First-principles data

Compound; Space group; System; Functional; Computed minimum direct band gap [eV]
InSBr; C2/m; -; DD-PBE0; 3.610
rhombohedral ordered Mg₀.₅Hg₀.₅S; R-3m, no. 166; pressurized to 6 GPa; DD-RSH-CAM; 2.995